Compound & Symmetry & Method & ΔE$_{f}$ [eV/atom] & experimental value \\
\hline
Li$_{2}$Si$_{3}$B$_{2}$O$_{10}$ & C2 & r2SCAN & -2.8 & - \\
AgHgSI & Pmma & r2SCAN+D4 & -0.3 & - \\
Ni$_{16}$Co$_{6}$Si$_{7}$ & I4/mmm & r2SCAN & -0.3 & - \\
Hf$_{2}$CN & R$\bar{3}$m & optB88-vdW & -1.6 & - \\
Co$_{6}$Li$_{11}$O$_{18}$ & Fdd2 & r2SCAN+U & -1.6 & - \\
Rb$_{6}$OSe$_{2}$ & P$\bar{3}$m1 & r2SCAN+rVV10 & -1.2 & - \\
TaC & P63/mmc & r2SCAN & -0.6 & TaC (Fm-3m): formation enthalpy -144.63 kJ/mol (298 K) \\
Cu$_{2}$FeMnP$_{2}$ & P4$_{2}$22 & r2SCAN & -0.2 & - \\